Computed values

| Formula | Space group | Theory | Result |
|---|---|---|---|
| KNaSb2O6 | R3 | SevenNet-0 (machine-learned potential) | wavenumber of the lowest-lying optical phonon at the Brillouin zone centre (negative if imaginary) 113.1 1/cm |
| AgGe₂As₃ | #36 | r2SCAN+D4 | ΔEf 0.03 eV per atom |